Computed values

MoSe₂ monolayer supported on Mg (0001) / r2SCAN+rVV10 with HSE06 band edges (remark: this method failed a lab check: a barrier's change between two contacts, against spectra) / n-type Schottky barrier height: 0.584 eV / p-type Schottky barrier height: 1.221 eV
InGaAs₂ (110) covered by Pt₂Ge / r2SCAN with HSE06 band edges (remark: this method failed a lab check: a barrier's change between two contacts on one III–V crystal; this method failed a lab check: a barrier's change between two nitrides or other such compounds on Si or Ge) / n-type Schottky barrier height: -0.08 eV / p-type Schottky barrier height: 0.60 eV
hexagonal C (0001)/orthorhombic AlTaO₄ (010) interface / r2SCAN+rVV10 with HSE06 band edges (remark: this method failed a lab check: a barrier's change between two metals on one substrate) / n-type Schottky barrier height: 1.89 eV / p-type Schottky barrier height: 3.09 eV
Zr5Si3 on InAs(001) / r2SCAN with HSE06 band edges (remark: this method failed a lab check: a barrier's change between two contacts on one III–V crystal; this method failed a lab check: a barrier's change between two nitrides or other such compounds on Si or Ge) / n-type Schottky barrier height: -0.24 eV / p-type Schottky barrier height: 0.49 eV
InGaAs₂ (001) covered by Pt₃In / r2SCAN with HSE06 band edges (remark: this method failed its lab check) / n-type Schottky barrier height: 0.10 eV / p-type Schottky barrier height: 0.42 eV
AlGaAs₂ (110) covered by CaSn₃ / r2SCAN with HSE06 band edges (remark: this method failed its lab check) / n-type Schottky barrier height: 1.19 eV / p-type Schottky barrier height: 0.55 eV
NaTl-type LiGa (111)/cubic K₂O (111) interface / r2SCAN+rVV10 with HSE06 band edges (remark: this method failed a lab check: a barrier's change between two metals on one substrate) / n-type Schottky barrier height: 0.951 eV / p-type Schottky barrier height: 2.26 eV
D03 Fe₃Si (110)/tetragonal Tb₂O₂Te (103) interface / r2SCAN+rVV10 with HSE06 band edges (remark: this method failed a lab check: a barrier's change between two metals on one substrate; 4f levels left out) / n-type Schottky barrier height: 0.30 eV / p-type Schottky barrier height: 1.46 eV